crystal & symmetry & theory & remark & result \\
\hline
sodium hexafluorophosphate & P1 & r2SCAN+rVV10 & - & volume of the conventional unit cell (48 atoms) 709.9 Å³ \\
Ga$_{8}$O$_{11}$F$_{2}$ & C2/m & r2SCAN+rVV10 & - & volume of the conventional unit cell 875.3 Å³; number of formula units Z 4 \\
Pt2LaZn & P4/mmm & r2SCAN & - & volume of the conventional unit cell 76.86 Å³; number of atoms in the cell 4 \\
InBiTe$_{2}$ & R-3m & r2SCAN & - & volume of the conventional unit cell (hexagonal axes) 404.2 Å³; number of atoms in the cell 12 \\
Ge15VTe8Se8 & P1 & r2SCAN & - & volume of the conventional unit cell 818.9 Å³; number of atoms in the cell 32 \\
CsBiBeS3 & P21/m & r2SCAN+rVV10 & - & volume of the conventional unit cell (Z = 2) 336.0 Å³ \\
AgAuIn$_{8}$ & C222 & MACE-MPA-0 (machine-learned potential) & - & volume of the conventional unit cell (20 atoms) 515.2 Å³ \\
weberite-type La$_{3}$TaO$_{7}$ & - & PBEsol & - & volume of the conventional unit cell (44 atoms) 645.6 Å³; volume per atom 14.67 Å³ \\
InB$_{2}$Sb$_{3}$ & Imm2 & PET-OMat-S (machine-learned potential) & - & volume of the conventional unit cell (12 atoms) 277.4 Å³ \\
cesium-I & - & LDA & - & volume of the conventional unit cell 191.4 Å³; number of atoms in the cell 2 \\
ZnCd$_{2}$HgSe$_{4}$ & Cm & r2SCAN & - & volume of the conventional unit cell 438.2 Å³; number of atoms in the cell 16 \\
RuSn$_{2}$ & I4/mcm & OFR2 & - & volume of the conventional unit cell (12 atoms) 231.7 Å³ \\
MoOS & P4/nmm & PET-OMAD-S (machine-learned potential) & doubtful: it relaxed to a cell whose proportions differ from the given one's by over 8% & volume of the conventional unit cell (6 atoms) 78.00 Å³; volume per atom 13.00 Å³ \\
lead(IV) sulfide & Pnnm & vdW-DF-C09 & - & volume of the conventional unit cell 165.7 Å³; number of formula units Z 2 \\
chromium monosilicide & P2$_{1}$3 & LDA & - & volume of the conventional unit cell (8 atoms) 92.73 Å³ \\
CrMoIr$_{8}$ & P4/m & PET-OMat-S (machine-learned potential) & - & volume of the conventional unit cell 143.2 Å³; number of formula units Z 1 \\
VMoB$_{3}$ & Cmcm & r2SCAN & - & volume of the conventional unit cell 176.2 Å³; number of formula units Z 4 \\
Ag2SnTe2Se & Cmc21 & r2SCAN+rVV10 & - & volume of the conventional unit cell 743.5 Å³; number of formula units Z 4; volume per atom 30.98 Å³ \\
SrPbTe$_{2}$ & P-31m & r2SCAN & - & volume of the conventional unit cell 443.0 Å³; number of formula units Z 3 \\
Sr$_{2}$TiSnO$_{6}$ & I4/m & PBE & - & volume of the conventional unit cell 258.5 Å³; number of atoms in the cell 20 \\
Cu2ZnSiS2Te2 & C2 & PBEsol & - & volume of the conventional unit cell (16 atoms) 341.9 Å³ \\
Na3Co2O5 & C2/m & r2SCAN+U & - & volume of the conventional unit cell 389.2 Å³; number of atoms in the cell 40 \\
MoAl3 & I4/mmm & PET-MAD-S 1.6 (machine-learned potential) & - & volume of the conventional unit cell (Z = 2) 118.2 Å³ \\
SrPbCo$_{4}$C$_{4}$ & I422 & PBEsol & - & volume of the conventional unit cell (Z = 2) 307.8 Å³; volume per atom 15.39 Å³ \\